First-principles data

tetragonal Ca3BN3 (space group P4/mmm, no. 123); PET-MAD-S 1.6 (machine-learned potential); enthalpy of formation: -1.30 eV atom⁻¹
orthorhombic Ba2SrO3 (barium strontium oxide) (space group Immm, no. 71), electrons; HSE06+SOC; thermopower S with 1e+18 carriers/cm³ at 300 K: -459 uV/K; thermopower S with 1e+19 carriers/cm³ at 300 K: -270 uV/K; thermopower S with 1e+20 carriers/cm³ at 300 K: -129 uV/K; thermopower S with 1e+21 carriers/cm³ at 300 K: -34 uV/K